Computed values

Crystal & Space group & Method & Result \\
\hline
Mo5 V3 & P4/mmm, No. 123 & r²SCAN+rVV10 & volume of the unit cell 116.3 Å³; number of atoms in the cell 8 \\
As1 In5 Sb4 & Imm2, No. 44 & PET-MAD-S 1.6 (machine-learned potential) & volume of the unit cell 671.0 Å³; number of formula units Z 2 \\
WC-type vanadium(III) nitride & P$\bar{6}$m2, No. 187 & GGA-PBEsol & volume of the unit cell (2 atoms) 16.87 Å³ \\
Ba2 Pb1 S3 & P$\bar{3}$m1, No. 164 & r²SCAN & volume of the unit cell (6 atoms) 185.3 Å³; volume per atom 30.88 Å³ \\